Calculated properties

According to BLYP, Si<sub>2</sub>S<sub>3</sub>O (space group C2) (remark: doubtful: it includes the strain energy of another functional's geometry) has an energy of mixing from SiS2 and SiO2 in the I-42d structure of 69.31 meV/atom.